Calculated properties

crystal	symmetry	system	expt.	method	remark	result
CrS	Cmcm	-	CrS (phase not stated): density = 3.97 g/cm³ (powder), cohesive energy = 824 kJ/mol (heats of formation)	r²SCAN+rVV10	-	crystal density 4.09 g/cm3; cohesive energy E$_c$ 4.24 eV atom⁻¹; electronic DOS g(E$_F$) 0.096 per eV per atom
Rb2(NO2)Cl	Pmc21	-	-	a fit to the RPA's screening (on r²SCAN's bands)	-	screening parameter 1.34 Å⁻¹
Mo$_3$Ta	P4/mmm	on the lattice of WMo3	-	revPBE	-	mean Fermi velocity ⟨v$_F$⟩ 6.935 10⁵ m/s
K$_5$LaTe$_8$	I-4	-	-	r²SCAN+rVV10	-	crystal density 3.92 g/cm3; cohesive energy E$_c$ 3.11 eV atom⁻¹
Co3Sn3H	P-6m2	-	-	r²SCAN	the magnetic order is undecided	net magnetization 0.00 μB per atom
MnNNi	P4/mmm	-	-	r²SCAN	-	crystal density 7.01 g/cm3; energy relative to competing phases 21 meV atom⁻¹; cohesive energy E$_c$ 4.60 eV atom⁻¹; electronic DOS g(E$_F$) 0.23 per eV per atom
FeMnSi	P-62m	-	-	r²SCAN	-	crystal density 6.37 g/cm3; energy relative to competing phases 12 meV atom⁻¹; cohesive energy E$_c$ 4.53 eV atom⁻¹; electronic DOS g(E$_F$) 0.52 per eV per atom
karrooite (MgTi2O5)	Cmcm	(001) surface, 10.1 Å film	-	TPSS	-	VBM depth below vacuum 6.12 eV
AsF$_4$Rb	C2/c	-	-	r²SCAN	-	atomic volume 17.7 Å3/atom
MgAgCd	I4mm	wavelength: 350, thickness: 10	-	GGA-PBEsol	-	plasma energy (minimum over polarisation directions) 6.47 eV; ω$_p$,mid/ω$_p$,max (principal values) 1; reflectivity R(λ = 350 nm) 79 %; plasmonic quality factor −ε$_1$/ε$_2$ at 350 nm 2.22; L* 87; CIELAB red–green component 0.00
Pd$_2$ScTl	Fm-3m	-	-	r²SCAN	-	K$_0$ 127 GPa
CaO$_6$Ta$_2$	Cmc2$_1$	-	CaO6Ta2 (phase not stated): band gap = 4.0 eV	r²SCAN	-	computed electronic band gap 4.83 eV